Compound & Symmetry & Case & Functional & Result & experiment \\
\hline
monoclinic V$_{2}$SeS$_{3}$ & Pm & - & r²SCAN with spin–orbit coupling & magnetic anisotropy constant 0.19 MJ/m³; magnetic anisotropy energy 0.064 meV per magnetic atom; magnetic anisotropy field 2.2 T; magnetic hardness parameter 2.22; bound on the energy product 9 kJ/m³; spin magnetisation 0.22 T & - \\
triclinic AgTaF$_{8}$ & P$\bar{1}$ & - & HSE06 & computed least direct gap 1.86 eV; computed band gap with spin-orbit coupling 1.85 eV & - \\
trigonal InMoS$_{2}$ & P$\bar{3}$m1 & - & r²SCAN+rVV10 & formation energy -0.7 eV per atom & - \\
rhombohedral CaCuTi(PO$_{4}$)$_{3}$ & R3c & - & r²SCAN shifted to the HSE06 gap & computed onset above band gap 0.15 eV; onset of direct absorption at 10 per μm 2.46 eV; direct absorption at 589 nm 0.00 per μm; efficiency of an ideal solar cell 0.5 μm thick by direct absorption 14.3 % & - \\
MgCu2-type ZrZn$_{2}$ & - & - & r2SCAN & unscreened plasma energy of free electrons 4.16 eV; lowest plasmon 14.49 eV; plasmonic quality −ε1/ε2 at 633 nm 0.31; sunlight absorbed by an opaque piece 41 %; daylight through a 10 nm film 30 %; mean interband ε2 from 800 to 2500 nm 40 & - \\
orthorhombic SrMgPd(100) slab & Pnma & 15.0 Å slab & r2SCAN & surface energy 0.9 J/m² & - \\
MgFeSi2O6 & C2/c & - & HSE06 & electronic permittivity 2.85; refractive index 1.69; birefringence 0.011; reflectance below the gap 0.066; electronic polarisability 10.1 Å³ per formula unit & MgFeSi2O6 (phase not stated): refractive index = 1.7117 (at 589 nm, least principal value) \\
Ta$_{2}$WCu & - & slab model of the (110) surface, around 9 Å in thickness & LDA (VWN) & computed band gap 0.0 eV & - \\